DFT results

a-Ti₅₀Cu₂₉B₂₁ was studied in r²SCAN (remark: a learned potential made the glass; this method failed its lab check), where its total thermal conductivity κ_tot at T = 300 K equals 4.46 W/m·K, its electronic contribution to the thermal conductivity at 300 K equals 3.76 W/m·K and its lattice component of the thermal conductivity at 300 K equals 0.70 W/m·K.
amorphous Ni55P23Ta17W5 was studied in r²SCAN (remark: a learned potential made the glass; this method failed its lab check), where its total thermal conductivity κ_tot at T = 300 K equals 4.41 W/m·K, its electronic contribution to the thermal conductivity at 300 K equals 3.85 W/m·K and its lattice component of the thermal conductivity at 300 K equals 0.56 W/m·K.